- In2GeS in I-42d, neutral vacancy on the Ge sublattice, at the Ge-rich extreme: r2SCAN+rVV10 change in net magnetic moment 0.0 μ_B
- layered perovskite Nb2Ca2O7 in P2_1, neutral vacancy on the Ca sublattice, 2a site (0.23, 0.42, 0.41), Ca-rich conditions: r²SCAN change in net magnetic moment 0.0 μ_B
- Sn9TiO20 in C2/m, neutral vacancy on the Sn sublattice, Wyckoff 4i, x = 0.2, y = 0, z = 0.2, tin-rich growth: r²SCAN change in net magnetic moment 0.0 μ_B
- ordered Sn0.75Ge0.25O2 in Immm, neutral vacancy on the Sn sublattice, 2a site (0, 0, 0), Sn-rich conditions: r²SCAN change in net magnetic moment 0.0 μ_B
- Ni5O12As2 in C2, neutral vacancy on the O sublattice, O-rich growth conditions, 4c site at fractional coordinates (0.09, 0.83, 0.86): r2SCAN+U change in net magnetic moment -2 μ_B
- tephroite (Mn2SiO4), neutral vacancy on the O sublattice, O-rich growth conditions, 4c site at fractional coordinates (0.05, 0.25, 0.71): r2SCAN+U change in net magnetic moment 0.0 μ_B
- hexagonal GeSb2Te4 in R-3m, neutral vacancy on the Te sublattice, Te-rich growth conditions, 6c site at fractional coordinates (0, 0, 0.13): r2SCAN+rVV10 change in net magnetic moment 0.0 μ_B
- WZnO4 in C2/c, neutral vacancy on the Zn sublattice, at the Zn-rich extreme: r2SCAN+rVV10 change in net magnetic moment 0.0 μ_B
- Sr6YFeB6O18 in R-3, neutral vacancy on the O sublattice, Wyckoff position 18f (0.05, 0.16, 0.39), in the O-rich limit: r2SCAN+U change in net magnetic moment -2 μ_B